First-principles data

Formula, Symmetry, Method, Result
CuCdGaS3, Cc, HSE06+D3, volume of the unit cell 482.4 Å³; number of atoms in the cell 24
Ba3Sr2Au4, C2/m, r²SCAN, volume of the unit cell 704.3 Å³; number of atoms in the cell 18
Mn2Rh3Zn, Cmmm, r²SCAN, volume of the unit cell 328.6 Å³; number of atoms in the cell 24
Co3Au3Sn2, Pm, PBEsol, volume of the unit cell 124.5 Å³; number of formula units Z 1; volume per atom 15.57 Å³
Cu2Ti3Nb2O12, P-1, HSE06, volume of the unit cell 931.8 Å³; number of atoms in the cell 76; volume per atom 12.26 Å³
ScMnOs, Imma, r²SCAN, volume of the unit cell 195.2 Å³; number of atoms in the cell 12
4H-copper, -, PET-OMat-S (machine-learned potential), volume of the unit cell (4 atoms) 47.18 Å³
LuCoH3, Cmcm, r²SCAN, volume of the unit cell (20 atoms) 172.4 Å³
Sm3Fe13B2, P6/mmm, PBE, volume of the unit cell (18 atoms) 247.9 Å³
CoAuZn2, P4/mmm, PET-OMat-S (machine-learned potential), volume of the unit cell (Z = 1) 55.94 Å³
wurtzite boron monophosphide, -, PBEsol, volume of the unit cell (Z = 2) 46.20 Å³; volume per atom 11.55 Å³
ThCoGa4, Cmcm, r²SCAN, volume of the unit cell 423.4 Å³; number of atoms in the cell 24
BaCaIn4Bi2Sb2, R-3m, r²SCAN+rVV10, volume of the unit cell (hexagonal axes) 1036 Å³; number of formula units Z 3
Ta10NbV, C2/m, vdW-DF3-opt1, volume of the unit cell 415.1 Å³; number of atoms in the cell 24; volume per atom 17.30 Å³
ScMg11Zn, C2/m, r²SCAN, volume of the unit cell 574.6 Å³; number of atoms in the cell 26
Pb2HfZrO6, P4/mmm, SevenNet-0 (machine-learned potential), volume of the unit cell (10 atoms) 146.3 Å³
PtGe (platinum monogermanide), Imm2, HSE06, volume of the unit cell (Z = 8) 302.6 Å³
Pd2B, I4/mcm, BLYP, volume of the unit cell 152.6 Å³; number of atoms in the cell 12; volume per atom 12.71 Å³
Be2Cd2SeS3, Pm, OFR2, volume of the unit cell 157.8 Å³; number of formula units Z 1
Sc3AlN4, R-3m, r²SCAN, volume of the unit cell (hexagonal axes) 254.3 Å³; number of atoms in the cell 24; volume per atom 10.60 Å³
CsRbAg2PdTe3, P21/m, r²SCAN+rVV10, volume of the unit cell 496.8 Å³; number of formula units Z 2; volume per atom 31.05 Å³
body-centered tetragonal elemental tin, I4/mmm, r²SCAN, volume of the unit cell (2 atoms) 54.64 Å³
CaHfIr, P4/nmm, r²SCAN, volume of the unit cell (Z = 2) 146.5 Å³
AlHfZn, I4mm, HSE06, volume of the unit cell 104.4 Å³; number of atoms in the cell 6; volume per atom 17.41 Å³